Zn2Ni3O8 (P63mc), at 300 K by r2SCAN+U → κ_L,a 16 W/(m·K), κ_L,b 16 W/(m·K), lattice thermal conductivity κ_l in the c direction 9.8 W/(m·K)
rhombohedral Ca3SiO5, at a temperature of 600 K by r²SCAN → κ_L,a 1.8 W/(m·K), κ_L,b 1.8 W/(m·K), lattice thermal conductivity κ_l in the c direction 1.6 W/(m·K)
Ca3Cu2O4Br2 (I4/mmm), at a temperature of 300 K by r2SCAN+rVV10 → κ_L,a 5.6 W/(m·K), κ_L,b 5.6 W/(m·K), lattice thermal conductivity κ_l in the c direction 0.92 W/(m·K)
IrO2F (Cc), at a temperature of 600 K by r²SCAN (remark: metallic, and in good metals electrons carry most of the heat; the lattice part leaves out scattering by electrons, so may be too high) → κ_L,a 8.8 W/(m·K), κ_L,b 8.1 W/(m·K), lattice thermal conductivity κ_l in the c direction 11 W/(m·K)